* B-Ta2O5 (C2/c), holes: r2SCAN+SOC Seebeck coefficient S at T = 900 K and doping concentration 1e+18 cm⁻³ 817 μV/K, Seebeck coefficient S at T = 900 K and doping concentration 1e+19 cm⁻³ 619 μV/K, Seebeck coefficient S at T = 900 K and doping concentration 1e+20 cm⁻³ 421 μV/K, Seebeck coefficient S at T = 900 K and doping concentration 1e+21 cm⁻³ 227 μV/K
* ordered HfSe<sub>1.5</sub>Te<sub>0.5</sub> (Pm), sheet, 1-layer: mBEEF (remark: doubtful: it includes the strain energy of another functional's geometry) E<sub>form</sub> -1.26 eV per atom
* HfRhScZr (P4mm): r²SCAN 4d-projected electron count per Rh site in the occupied bands 8.4, DOS-weighted average of E − E<sub>F</sub> over occupied Rh 4d states -3.13 eV
* AlMgNpO<sub>6</sub> (P-31c): r2SCAN shifted to the HSE06 gap ordinary refractive index at 589 nm 2.35, real part of the refractive index for E ∥ c at 589 nm 2.15